We ran DFT-r2SCAN on RbK3Na2As2 (#156) and found that its cell volume per atom is 33.2 A^3/atom.
When titanium(IV) sulfide (#166) is calculated with r2SCAN+rVV10, the electron band mass is 0.69 m_e. In experiments on TiS2 (C6 (CdI2 type), P-3m1), the electron mass is 1.5 m_e (9e+20 carriers per cm³, 298 K, n-type, slightly Ti-rich).